First-principles data

Mg(VO)2(PO4)2 (P21/c) / r2SCAN+U / C_v(50 K) 22 J/(mol K) / C_v(100 K) 82 J/(mol K) / C_v(200 K) 183 J/(mol K) / C_v(298 K) 243 J/(mol K) / C_v(600 K) 324 J/(mol K) / C_v(1000 K) 354 J/(mol K)
CaMnRuP₂ (F222) / PBEsol+DMFT / Sommerfeld coefficient γ 17.750 mJ/(mol K²)